First-principles data

Within r²SCAN, K2TlZn2F7 (I4/mmm) is found to have a r2SCAN gap without the coupling of 4.73 eV. Within r²SCAN, the 99Ru nuclear gamma resonance (NGR) spectrum of LaRu2Al3 (#63) is found to have an isomer shift against Ru metal (Ru) of -0.26 mm/s, a quadrupole coupling (Ru) of -1.03 mm/s, a field gradient Vzz (Ru) of -13.3 ×10²¹ V/m² and a field gradient's asymmetry (Ru) of 0.11. LiLuF4 (P4/nbm) was studied in HSE, where its computed band gap equals 9.60 eV. In experiments on LiLuF4 (scheelite, I41/a), the band gap is 10.4 eV (single crystal). Within r2SCAN+U, Li2MnWO6 (#146) is found to have a distance to the next valence band of its spin of 0.05 eV. Electron transport in Cd3O2S (#9) was studied in r2SCAN + SOC (remark: The undoped crystal's own electrons and holes change the coefficient by 10 μV/K or more up to 10¹⁸ per cm³ at 600 K and up to 10¹⁸ at 900 K, and the second set's often at heavier doping and lower temperature too. Those values hang on the gap, and on giving electrons and holes the same relaxation time. r2SCAN usually makes a gap too narrow. HSE06 gives these bands a gap of 1.14 eV), where its highest power factor over relaxation time (300 K) equals 1.1 ×10¹⁰ W/(m K² s), its highest power factor over relaxation time (600 K) equals 3.2 ×10¹⁰ W/(m K² s) and its highest power factor over relaxation time (900 K) equals 6.1 ×10¹⁰ W/(m K² s). Pb_Bi in AgBi2Se3Cl (#11) (atomic position 2e: 0.19, 0.25, 0.93) was studied in DD-RSH-CAM, where its transition level above valence band (0/-1) equals 0.00 eV and its transition level below conduction band (0/-1) equals 1.17 eV. Within r2SCAN+rVV10 shifted to the HSE06 gap, ordered CdI1.5Br0.5 (#25) is found to have a refractive index at long wavelengths of 2.04, an electronic permittivity of 4.17, a refractive index at 589 nm of 2.13, a birefringence at long wavelengths of 0.058, a birefringence at 589 nm of 0.066 and a Abbe number of 16. Within r2SCAN+rVV10, cubic perovskite CsAuCl3 is found to have an elastic constant (C11) of 75.1 GPa, an elastic constant (C12) of 32.2 GPa and an elastic constant (C44) of 15.8 GPa.